Simulation summary

Crystal & Space group & Method & Result \\
\hline
Zr3Ga5 & Cmcm & r²SCAN & unit cell volume (Z = 4) 567.4 Å³; volume per atom 17.73 Å³ \\
NiCoFe & P3m1 & PBE & unit cell volume (Z = 1) 33.79 Å³; volume per atom 11.26 Å³ \\